DFT results

Ti2CuSb3 (P-4m2) by DFT-r2SCAN → spin polarisation at Fermi level 15 %